Calculated properties

formula, symmetry, method, volume-specific absorption cross-section σ_abs/V of a small sphere in H₂O (400–700 nm) [μm²/μm³], volume-specific absorption cross-section σ_abs/V of a small sphere in H₂O (700–1350 nm) [μm²/μm³]
Pd5MgY4, P4/mmm, DFT-r2SCAN, 32, 6.2
Ag3SrBa, Cmcm, DFT-r2SCAN, 40, 7.1
Ir3PdGa4, P4/mmm, DFT-r2SCAN, 18, 6.7
Rh8YP2, C2/m, DFT-r2SCAN, 14, 3.1
Ca2Pt2Zn15, R-3m, DFT-r2SCAN, 16, 2.5
Ta2HfSi, Cmcm, DFT-r2SCAN, 14, 4.5
Au2SrSb2, P21/m, r²SCAN+rVV10, 14, 6.9
AuLaSrSi3, Fmmm, DFT-r2SCAN, 13, 6.6
Ba5GeSi2, I4/mcm, DFT-r2SCAN, 19, 5.1
Sr2Cu3Si2, C2/m, DFT-r2SCAN, 20, 7.4
Zn6MgSc5, Immm, DFT-r2SCAN, 17, 8.5
W3Ta4Ti2, P-3m1, DFT-r2SCAN, 14, 5.5
In2Ni4Y2Ca, C2/m, DFT-r2SCAN, 20, 6.3
AgPtPdFe, P4mm, DFT-r2SCAN, 14, 4.9
SnAu2Cu2, P4/mbm, DFT-r2SCAN, 16, 2.2
Ga2Cu2ScLa, P-3m1, DFT-r2SCAN, 18, 7.3
Pd2IrCa8, C2/m, DFT-r2SCAN, 37, 7.1
Li3PrSb2, P-3m1, DFT-r2SCAN, 12, 2.8
CuPtAsS2, Cmc21, DFT-r2SCAN, 13, 3.6
EuRhAl4Si2, P4/mmm, DFT-r2SCAN, 13, 5.1
SnPd2Sb, Pbcm, DFT-r2SCAN, 21, 4.6
GaCoLa2Sb, P4/mmm, r²SCAN+rVV10, 12, 4.9
Sr2PtZn2, C2/m, DFT-r2SCAN, 31, 7.4
GaMnNb6, Pm-3, DFT-r2SCAN, 12, 2.8
Al4Ag4Mg3, Immm, DFT-r2SCAN, 13, 2.6
Ca5AgGa2, I4/mcm, DFT-r2SCAN, 42, 6.1
NbCoGa5, P4/mmm, DFT-r2SCAN, 14, 6.5
quaternary Heusler CoFeMnGe, -, DFT-r2SCAN, 6.9, 4.4
Nb2IrB2, P4/mbm, DFT-r2SCAN, 9.6, 4.9
Heusler InHfAu2, -, DFT-r2SCAN, 16, 4.2
Al3In2Au8, Cmmm, DFT-r2SCAN, 11, 2.1
Al3Pu, Pm-3m, DFT-r2SCAN, 12, 4.0